[r2SCAN with HSE06 band edges] tetragonal Cu2GaAlSe4 (space group I-42m, No. 121), point defect Mg_Cu, growth conditions most conducive to defect formation: formation energy (EF = Eg/2) = 0.55 eV
[r2SCAN with HSE06 band edges] monoclinic Ca3Al2P4 (space group C2/c, No. 15), point defect P_i, growth conditions most conducive to defect formation: formation energy (EF = Eg/2) = 1.40 eV
[r2SCAN+rVV10 with HSE06 band edges] tetragonal Ag2GaAlSe4 (space group I-4, No. 82), point defect H_i, growth conditions most conducive to defect formation: formation energy (EF = Eg/2) = 1.66 eV
[r2SCAN+rVV10 with HSE06 band edges] InSbSe (space group Cm), Cl on Se's site, site 2a at 0.89 0 0.22, in the growth that favours it most: formation energy (EF = Eg/2) = 0.74 eV